Q: What does a switching path (energies and Berry phases in r²SCAN) give for K2PbSnO3 (P2_1, no. 4)?
A: The ideal switching field is 24.6 MV/cm.

Q: What does a switching path (energies and Berry phases in r²SCAN) give for strontium niobium oxynitride (SrNbO2N) (I4cm, no. 108)?
A: The ideal switching field is 10.0 MV/cm.

Task: estimate the a switching path (energies and Berry phases in r²SCAN) result for rhombohedral cesium lead fluoride.
Answer: ideal switching field 23.9 MV/cm

Task: estimate the a symmetry test for polarity (on r²SCAN+U's structure) result for LiLa2FeO6 (R-3, no. 148).
Answer: ideal switching field 0.0 MV/cm

Task: estimate the a switching path result for Ge5Te4I2 (C2, no. 5).
Answer: ideal switching field 0.5 MV/cm